C16H18NPS2 (P-1) by r2SCAN+rVV10 → average electron effective mass 12.00 mₑ
ZrCaTeO6 (P312, #149) by DFT (r2SCAN) → average electron effective mass 0.60 mₑ
Ta2La3N5S2 (I4/mmm, #139) by DFT (r2SCAN) → average electron effective mass 0.21 mₑ
K2Cr2O7 (C2/c) by DFT (r2SCAN) → average electron effective mass 16.00 mₑ
ZnCaRb2F6 (Fm-3m, #225) by r2SCAN+D3(BJ) → average electron effective mass 0.50 mₑ
MgPoB2O6 (R-3, #148) by DFT (r2SCAN) → average electron effective mass 2.10 mₑ
Cs2TaOBr5 (I4mm) by rSCAN → average electron effective mass 1.43 mₑ
ZnBeGe2N4 (Aem2, #39) by MGGAC → average electron effective mass 0.27 mₑ
Pb6Se5Te (C2/m) by GAM (remark: doubtful) → average electron effective mass 0.15 mₑ
CAsF5N2OS2 (P21/c, #14) by r2SCAN+D3(BJ) → average electron effective mass 5.21 mₑ
AgCsTeS3 (P21/c, #14) by r2SCAN+rVV10 → average electron effective mass 1.40 mₑ
Cu3RhF9 (Cc) by DFT (r2SCAN) → average electron effective mass 39.00 mₑ
C20H22N2O10 (P-1, #2) by r2SCAN+rVV10 → average electron effective mass 1.80 mₑ
Pa2AcLaO8 (I-4m2, #119) by DFT (r2SCAN) → average electron effective mass 2.80 mₑ
Zn2CdSe3 (Cc, #9) by r2SCAN+rVV10 → average electron effective mass 0.12 mₑ
CaBi2FeO6 (R3) by r2SCAN+U → average electron effective mass 11.00 mₑ
LaLuO3 (P2/m), 1 + 1 superlattice by DFT (r2SCAN) → average electron effective mass 0.60 mₑ
Au4SiP8 (I41/a) by DFT (r2SCAN) → average electron effective mass 0.36 mₑ
Ag3Cs2H5 (C2/m, #12) by r2SCAN+D4 (remark: doubtful) → average electron effective mass 1.00 mₑ
URb2Se2Br2 (I4/mmm, #139) by r2SCAN+rVV10 → average electron effective mass 3.70 mₑ
V5O4(BO3)2 (P21212) by r2SCAN+U → average electron effective mass 7.20 mₑ
weberite-type NbNd3O7 (Cmcm, #63) by DFT (r2SCAN) → average electron effective mass 2.70 mₑ
GaPtZrLi (F-43m, #216) by DFT-PBEsol → average electron effective mass 1.94 mₑ
ZnCdMg2Se4 (P-4m2, #115) by hybrid DFT (HSE06) → average electron effective mass 0.17 mₑ